1. Hg6MgSe6Te (R3m): DFT (LDA) E_f -0.29 eV atom⁻¹
2. Al3CoO6 (R3), temperature: 300, grain: 20: DFT-r2SCAN lattice thermal conductivity κ_L in the c direction at room temperature from the phonon BTE with the r2SCAN functional 37.86 W/mK
3. Yb2PbS4 (Pnma): r²SCAN+rVV10 spontaneous magnetization 0.056 T, electron spin polarisation at ε_F -98 %
4. Al2BeSiN4 (I-42m): DFT-r2SCAN compression modulus 219 GPa
5. KCsO2 (C2/c): SCAN+rVV10 mean atomic volume 22.3 Å³ per atom
6. amorphous SiTaOxNy (Si:Ta = 77:23, O:N = 63:37): a learned potential specific mass 3.934 g/cm³, number of atoms per unit volume 72.953 atoms/nm³, mean coordination of the cations 4.224
7. Pd4MnV (Pmmm): DFT-r2SCAN density of electronic states at ε_F 0.60 per eV per atom
8. amorphous Zr–Si–O (16.7 at.% Zr, 16.7 at.% Si and 66.7 at.% O), Sb_{Si}: DFT-HSE06 (remark: this method missed its lab check; a learned potential made the glass) standard deviation of the vertical +1 → 0 trap level above the valence band edge, taken over sites 0.21 eV, standard deviation of the vertical 0 → +1 trap level above the valence band edge, taken over sites 0.47 eV, standard deviation of the vertical 0 → -1 trap level above the valence band edge, taken over sites 0.46 eV, standard deviation of the vertical -1 → 0 trap level above the valence band edge, taken over sites 0.23 eV
9. BaAuZn2Ga (I4mm): PBEsol+D3(BJ) DOS within ~0.2 eV of E_F 0.526 states/eV per atom
10. 1T-TiSe2, positive charge carriers (holes): HSE06 + spin-orbit coupling maximum power factor per unit relaxation time (PF/τ) at room temperature 2.4 ×10¹⁰ W/(m K² s), maximum power factor per unit relaxation time (PF/τ) at 600 K 8.3 ×10¹⁰ W/(m K² s), maximum power factor per unit relaxation time (PF/τ) at 900 K 17 ×10¹⁰ W/(m K² s)
11. Au6ZrSc (Pmm2): DFT-r2SCAN Sc 3d PDOS at E_F (states/eV/Sc atom) 0.56, Zr 4d PDOS at E_F (states/eV/Zr atom) 0.97, Au 5d PDOS at E_F (states/eV/Au atom) 0.066
12. Bi2DyO4Br (P4/mmm), (001) slab, terminated by a half layer of Br over Bi: DFT-r2SCAN surface relaxation Δz of the outer Br atoms (relative to the slab center, outward positive) -0.27 Å
13. Au4KCs3 (Pmmm): DFT-r2SCAN mean atoms-in-molecules (AIM) basin volume for Cs 35.2 Å³, mean atoms-in-molecules (AIM) basin volume for K 22.3 Å³, mean atoms-in-molecules (AIM) basin volume for Au 42.0 Å³
14. Cu8Se3S3 (R-3m): DFT-r2SCAN ρλ product along the least favorable axis 45.6 ×10⁻¹⁶ Ω m²
15. TiSc2O5 (Cmc2_1), negative charge carriers (e⁻): r²SCAN + spin-orbit coupling thermopower S with 1e+18 carriers/cm³ at room temperature -726 μV/K, thermopower S with 1e+19 carriers/cm³ at room temperature -528 μV/K, thermopower S with 1e+20 carriers/cm³ at room temperature -331 μV/K, thermopower S with 1e+21 carriers/cm³ at room temperature -143 μV/K
16. Sc2SnC (P63/mmc): DFT-r2SCAN colour parameter L* 78, CIE a* -1, CIELAB yellow-blue coordinate b* 10, chroma C* 10
17. TaW4 (C2/m), (11-2) surface: DFT-r2SCAN surface formation energy 3.37 J/m²
18. tetragonal Cu2ZnGeS4(001) deposited on α-B6O(01-12): r²SCAN+rVV10 with HSE06 band edges valence band offset ΔE_v (positive if lower in B6O) 0.885 eV, conduction band offset ΔE_c (positive if lower in B6O) -0.257 eV
19. Rb2AsCl5 (I4mm): DFT (LDA) mean atomic volume 28.0 Å³ per atom
20. C20H16N2O8 (P-1): r²SCAN+rVV10 E_f -0.34 eV atom⁻¹
21. amorphous ZrO2, interstitial N, mean over sites: DFT-HSE06 (remark: this method failed its lab check; a learned potential made the glass) (+/0) charge transition level above the VBM 2.53 eV, (+/0) charge transition level below the CBM 2.68 eV, (0/-) charge transition level above the VBM 2.52 eV, (0/-) charge transition level below the CBM 2.69 eV, (-/2-) charge transition level above the VBM 3.72 eV, (-/2-) charge transition level below the CBM 1.49 eV
22. apatite-type V3Sr5O12Br: DFT-r2SCAN average Bader charge of Sr 1.66 e, average Bader charge of V 2.23 e, average Bader charge of O -1.18 e, average Bader charge of Br -0.80 e
23. TiAcAsO2 (Cmcm): DFT-r2SCAN imaginary dielectric function ε_2 (interband only) at 0.5 eV 12, imaginary dielectric function ε_2 (interband only) at 0.75 eV 12, imaginary dielectric function ε_2 (interband only) at 1 eV 8.4, imaginary dielectric function ε_2 (interband only) at 1.25 eV 6.5, imaginary dielectric function ε_2 (interband only) at 1.5 eV 5.9, imaginary dielectric function ε_2 (interband only) at 2 eV 6.1
24. Cu5Te4 (Pmm2), wavelength: 633, thickness: 10: DFT-r2SCAN minimum plasma energy over polarizations 2.58 eV, intermediate-to-maximum principal plasma frequency ratio 0.97, width of the transparency window above the lowest plasmon 0.00 eV, reflectance R at λ = 633 nm 46 %, −ε′/ε″ (633 nm) 0.60, color coordinate L* 53
25. WNiLaNaO6 (P2_1/m): r²SCAN+U ⟨μ_spin(Ni)⟩ including induced moments 2 μ_B
26. PbLaFe2O6 (Imm2): r²SCAN+U per-atom electron population of the occupied Pb(6s) states 1.9, centre of gravity of the occupied Pb 6s states with respect to the Fermi energy -5.65 eV, per-atom electron population of the occupied Pb(6p) states 0.9, centre of gravity of the occupied Pb 6p states with respect to the Fermi energy -3.68 eV, per-atom electron population of the occupied La(5d) states 1.1, centre of gravity of the occupied La 5d states with respect to the Fermi energy -3.61 eV
27. Y2NbPd9 (P4/mmm): DFT-r2SCAN unscreened Drude ħω_p 3.20 eV, unscreened plasma energy (minimum over polarisation directions) 3.13 eV, lowest bulk plasmon energy 9.53 eV, solar-weighted absorptance of an optically thick sample 45 %, daylight transmission at 10 nm thickness 17 %, width of the photon-energy range with hyperbolic dispersion 0.00 eV
28. Cu4NbIn (F-43m): HISS magnetic moment 0.33 μB/atom
29. Al2Zn3SeS5 (R3): DFT-r2SCAN electron band mass 0.24 m0
30. post-perovskite IrCaO3: DFT-r2SCAN lattice vibrational free energy at 50 K 65 meV/atom, lattice vibrational free energy at 100 K 64 meV/atom, lattice vibrational free energy at 200 K 56 meV/atom, lattice vibrational free energy at 298 K 41 meV/atom, lattice vibrational free energy at 600 K -43 meV/atom, lattice vibrational free energy at 1000 K -209 meV/atom
31. AgPt4Eu (F-43m): DFT-r2SCAN unscreened Drude ħω_p 3.98 eV, −ε′/ε″ (633 nm) 0.54, solar-weighted absorptance of an optically thick sample 36 %, daylight transmission at 10 nm thickness 28 %, average interband ε₂ between 800 and 2500 nm 44
32. Sn2Ag3Ge3P6 (I-43m), at 300 K: DFT-r2SCAN third-order anharmonic force in classically sampled thermal configurations as a percent of the harmonic force 17, Γ_4ph as a percentage of Γ_total for heat-carrying phonons 14, off-diagonal contribution to lattice thermal conductivity in percent 21